Calculated properties

1. ScInSn<sub>2</sub>Cl<sub>8</sub> [No. 2]: r2SCAN+rVV10 energy above hull (E<sub>hull</sub>) 46 meV/atom, cohesion energy 3.61 eV atom⁻¹, theoretical density 3.50 g/cc, ΔH<sub>f</sub> (incl. SOC) -1.576 eV atom⁻¹
2. BaZn<sub>2</sub>P<sub>2</sub> [No. 164]: DFT-r2SCAN energy above hull (E<sub>hull</sub>) 43 meV/atom, cohesion energy 3.15 eV atom⁻¹, theoretical density 4.96 g/cc
3. strontium hexafluorotitanate (SrTiF<sub>6</sub>) [No. 225]: DFT-r2SCAN energy above hull (E<sub>hull</sub>) 14 meV/atom, cohesion energy 5.38 eV atom⁻¹, theoretical density 2.63 g/cc
4. HgPSeS2 [P-1]: r2SCAN+rVV10 energy above hull (E<sub>hull</sub>) 0.0 meV/atom, cohesion energy 2.89 eV atom⁻¹, theoretical density 5.11 g/cc, ΔH<sub>f</sub> (incl. SOC) -0.259 eV atom⁻¹
5. magnesium indium telluride (MgIn<sub>2</sub>Te<sub>4</sub>) [No. 121]: r2SCAN+rVV10 energy above hull (E<sub>hull</sub>) 0.0 meV/atom, cohesion energy 3.05 eV atom⁻¹, theoretical density 5.17 g/cc, ΔH<sub>f</sub> (incl. SOC) -0.597 eV atom⁻¹; vs lab value: density 5.39 g/cm³ (β-Cu2HgI4 type)
6. Cs2UB2O7 [C2/c]: DFT-r2SCAN energy above hull (E<sub>hull</sub>) 0.0 meV/atom, cohesion energy 6.05 eV atom⁻¹, theoretical density 5.03 g/cc, ΔH<sub>f</sub> (incl. SOC) -2.808 eV atom⁻¹
7. C5H11O6P [P-1]: r2SCAN+rVV10 energy above hull (E<sub>hull</sub>) 203 meV/atom, cohesion energy 4.40 eV atom⁻¹, theoretical density 1.65 g/cc
8. CaY<sub>5</sub>Al<sub>4</sub> [No. 123]: DFT-r2SCAN energy above hull (E<sub>hull</sub>) 58 meV/atom, cohesion energy 4.04 eV atom⁻¹, theoretical density 3.74 g/cc